formula, symmetry, system, functional, remark, result
Ni7 Sc1, "Fm-3m, No. 225", -, r²SCAN + spin-orbit coupling, -, scandium orbital moment m_orb for S ∥ a -0.003 Bohr magnetons
As2 P3 Sc6 Se1, "C2/m, No. 12", -, r²SCAN, -, orbital-resolved DOS at EF for Sc 3d (eV⁻¹ per Sc atom) 0.28; orbital-resolved DOS at EF for As 4s (eV⁻¹ per As atom) 0.001; orbital-resolved DOS at EF for As 4p (eV⁻¹ per As atom) 0.055; orbital-resolved DOS at EF for P 3p (eV⁻¹ per P atom) 0.044; orbital-resolved DOS at EF for Se 4p (eV⁻¹ per Se atom) 0.041
Zr2Se, P4/nmm, -, r²SCAN, "metallic, and in good metals electrons carry most of the heat", electronic heat conductivity λe at room temperature by the Wiedemann–Franz–Lorenz law 9.5 W m⁻¹ K⁻¹; Pugh's ratio B/G 1.96; longitudinal speed of sound 4.77 km s⁻¹; transverse acoustic velocity 2.63 km s⁻¹; vm 2.93 km s⁻¹; Debye temperature TD 313 K; minimum lattice contribution to the thermal conductivity 0.72 W m⁻¹ K⁻¹
Au6 Mg5 Ti1, "Immm, No. 71", -, r²SCAN, -, principal component of the electric field gradient at the titanium site -1.11 ×10²¹ V/m²; modulus of the titanium nuclear quadrupole coupling e²Qq/h 6.63 MHz; position of the highest-frequency peak in the titanium NQR spectrum 1.42 MHz
Cu3 Ga2 Pt3, "Pmmm, No. 47", -, r²SCAN, -, electronic density of states at the Fermi level N(EF) 0.23 per eV per atom
Cu1 Ga1 Mn4 Se8, "F-43m, No. 216", -, r²SCAN, -, average volume per atom 21.3 Å³ per atom
Ca1 Fe1 Mn1 P2, "I-4m2, No. 119", -, r²SCAN, -, ωp 1.68 eV; RMS Fermi velocity 2.62 ×10⁵ m/s; product of electrical resistivity ρ and carrier mean free path λ 46.7 ×10⁻¹⁶ Ω m²; minimum plasma frequency 1.57 eV; maximum plasma frequency 1.74 eV; best-axis ρλ 44.8 ×10⁻¹⁶ Ω m²
Cr4 Ga1 Na1 S8, "F-43m, No. 216", -, r²SCAN, -, maximum magnetic moment on an individual atom 2.75 Bohr magnetons; spontaneous magnetization 0.00 T; min(E_non-FM) − EFM -3 meV per magnetic atom
Ca1 Cu3 O12 Sn4, "Im-3, No. 204", "N-for-O substitution (N(O)), 1 in 24", r²SCAN+D3(BJ), -, total magnetic moment per cell 5 Bohr magnetons; maximum local spin moment 0.682 Bohr magnetons
Gd2 Hf1 N3, "P-3m1, No. 164", -, r²SCAN, -, density of states at the Fermi level with spin-orbit coupling 0.18 per eV per atom
tetragonal NbRu, -, -, r²SCAN, -, bulk resistivity times mean free path along the axis where the product is largest 6.24 ×10⁻¹⁶ Ω m²; spin polarization of the current 18 %
discandium trisulfide, "P-1, No. 2", "O-for-S substitution (O(S)), site 2i at 0.34 0.62 0.12, in the growth that favours it most", r²SCAN with HSE06 band edges, -, E_form (EF at midgap) 0.84 eV
Co1 Fe1 Hf2 In2 Ir2, "P-4m2, No. 115", -, r²SCAN + spin-orbit coupling, -, MAE density -3.62 MJ/m³; magnetic anisotropy energy (MAE) -1.5 meV per magnetic atom; spin-only saturation magnetization μ₀M_s 0.06 T
Ba2 Pb1 Tl1, "P21/m, No. 11", -, r²SCAN, -, electron occupation of the 5p subshell per barium atom 6.0; band center ε_5p − E_VBM of occupied Ba states -14.11 eV; electron occupation of the 6s subshell per thallium atom 1.7; band center ε_6s − E_VBM of occupied Tl states -6.08 eV; electron occupation of the 6p subshell per thallium atom 2.6; band center ε_6p − E_VBM of occupied Tl states -1.15 eV
As2 Sc1 Ti2 Zr1, "I4mm, No. 107", -, HSE, -, min. optical phonon freq. at Γ (imag. as negative) 136.0 cm-1
Mo1 N3 Y1, "Pmc21, No. 26", -, r²SCAN, -, closest Mo–N contact distance 1.78 Å; closest Y–N contact distance 2.31 Å
FeCo(110) on zinc fluoride (100), -, -, r²SCAN+rVV10 with HSE06 band edges, this method failed a lab check: a barrier's change between two metals on one substrate, n-type SBH 1.14 eV; p-type SBH 5.02 eV
MgHg2ZnS4, R3m, "(11-20) surface, 10.1 Å film", r²SCAN, -, surface ionization potential (IP) 6.03 eV
ZnCoSi2O6, C2/c, -, r²SCAN+U, -, AFM–PM transition temperature TN 6.8 K; mean-field transition temperature TMF 12 K; Curie–Weiss temperature 5.7 K; energy width of the spin-wave spectrum 3.5 meV; maximum magnon velocity 0.38 km s⁻¹
Ca1 Ge1 Hg1, "Pnma, No. 62", -, GGA-PBEsol, -, ΔEf -0.53 eV atom⁻¹
Ca3LaZn8, R3m, -, r²SCAN, -, electron occupation of the 5d subshell per lanthanum atom 3.4; occupied La 5d band centre relative to EF -1.71 eV; electron occupation of the 4f subshell per lanthanum atom 0.2; occupied La 4f band centre relative to EF -0.97 eV; electron occupation of the 3d subshell per zinc atom 10; occupied Zn 3d band centre relative to EF -7.26 eV
RbCoH4, C2/m, -, r²SCAN, -, conduction-band effective mass 1.30 m_0
Ni3 Si1 Y2, "P63/mmc, No. 194", -, r²SCAN, -, unscreened Drude plasma frequency ħω_p 3.06 eV; lowest principal unscreened plasma frequency 2.52 eV; lowest plasmon energy ħω_pl 15.68 eV; solar absorptivity of the opaque material 42 %; daylight transmission at 10 nm thickness 21 %; spectral width of the hyperbolic regime 0.00 eV
Au2 Ca8 Rh1, "C2/m, No. 12", -, r²SCAN, -, spectral width of the hyperbolic regime 0.00 eV; interband ε2 averaged over 800–2500 nm 27